Simulation summary

r2SCAN+U gives MnAs2O7 (P2_1) a rate of change of the band gap with pressure of 87.7 meV/GPa, a calculated bandgap volume deformation potential αV of -5.11 eV, a calculated direct-gap volume deformation potential aV of -5.43 eV, a logarithmic volume derivative of the magnetic moment of 0.20 and a bulk modulus (K) of 58.3 GPa.